First-principles data

tetragonal Cu2InAlTe4 (I-4, No. 82); r2SCAN meta-GGA; net moment 0.00 μB/formula unit
tetragonal MgAl2SiAs4 (P-42m, No. 111); r2SCAN meta-GGA; total magnetization 0.00 μB per formula unit
hexagonal Na3CoPt2Sn3 (P-62m, No. 189); r²SCAN+rVV10; magnetic moment 0.00 μB/formula unit
monoclinic C16H14CuN8 (P21/c, No. 14); r²SCAN+rVV10; magnetic moment per formula unit 1.00 μB
monoclinic MnS6F2 (C2/m, No. 12); SOGGA (remark: not the ground state); net magnetic moment 5.00 μB/formula unit
AgSbV2O6 (R3); optB88-vdW (remark: another spin order may be lower); total magnetic moment per formula unit 2.0 μ_B
MgAl2S4 (I-4); HSE06 hybrid DFT; net magnetic moment 0.00 μB/formula unit
RbNaCu2O4 (Pmmn); r²SCAN+rVV10; net moment per formula unit 0.00 μB
rhombohedral Ba2SrGe2 (R3, No. 146); r2SCAN meta-GGA (remark: the magnetic order is undecided); net moment per formula unit 0.29 μB
tetragonal Y2Co5As2 (P4/mmm, No. 123); DFT (PBEsol) (remark: another spin order may be lower); total spin moment 0.77 μB per formula unit
cubic TiGe (P213, No. 198); r2SCAN meta-GGA; net magnetic moment 0.00 μB/formula unit
orthorhombic NaTaO3 (Pnma); HSE06 hybrid DFT; magnetic moment per formula unit 0.00 μB
cubic Co2FeSi (Fm-3m, No. 225); DFT-LDA; magnetic moment 5.08 μB/formula unit
orthorhombic CrSn8Ge7F48 (Fmmm, No. 69); r²SCAN0 (remark: the magnetic order is undecided); net magnetic moment 2.00 μB/formula unit
Li7W5O16 (Cm); r2SCAN meta-GGA (remark: the magnetic order is undecided); total magnetic moment per formula unit 0.99 μ_B
HfTe (P-6m2); DFT (PBEsol); total spin moment 0.00 μB/formula unit
rhombohedral SbSiTe3 (R-3, No. 148); r²SCAN+D4; magnetic moment per formula unit 0.00 μB
rhombohedral ZnGaPS (R3m, No. 160); r2SCAN meta-GGA; total magnetization 0.00 μB per formula unit
cubic double perovskite Cs2InSbBr6; r2SCAN meta-GGA; magnetic moment 0.00 μB per formula unit
rhombohedral Cs16Ag7Bi8InBr48 (R3, No. 146); HSEsol; magnetic moment 0.00 μB per formula unit
NaInS2 (R-3m); HSE06+D3; total spin moment 0.00 μB/formula unit
trigonal MgAlAsTe (P3m1, No. 156); r²SCAN+rVV10; magnetic moment per formula unit 0.00 μB
triclinic SrV2O4Se2 (P-1, No. 2); r2SCAN meta-GGA (remark: the magnetic order is undecided); magnetic moment 3.00 μB/formula unit
orthorhombic Ba2PtB10 (Pbam, No. 55); r2SCAN meta-GGA; total magnetic moment per formula unit 0.00 μB
Cr4TiSe8 (P-3m1); r2SCAN meta-GGA; total spin moment per formula unit 11.4 μB
tetragonal CeMnAsO (P4/nmm, No. 129); r2SCAN meta-GGA; total magnetic moment per formula unit 0.00 μB
ramsdellite MnO2 (Pnma); revTPSS; total spin moment 0.00 μB/formula unit
rhombohedral Sc2AsTe (R-3m, No. 166); r2SCAN meta-GGA; total spin moment 0.00 μB/formula unit
orthorhombic La4NiSn8 (Pmm2, No. 25); r²SCAN+rVV10; magnetic moment per formula unit 0.00 μB
orthorhombic MgMnSnO4 (Imma, No. 74); r²SCAN+U; net moment 0.00 μB/formula unit
monoclinic TlCu15Mo8O32 (C2, No. 5); r²SCANh; total spin moment 0.00 μB per formula unit
orthorhombic KNaIr4Zn2Ge4 (Pmma, No. 51); r²SCAN+rVV10; magnetic moment 0.00 μB per formula unit